ZrVO4 [P2/c] was studied in r2SCAN (remark: with a line 94% as strong at 402 cm⁻¹), where its frequency of the strongest infrared line equals 609 cm⁻¹.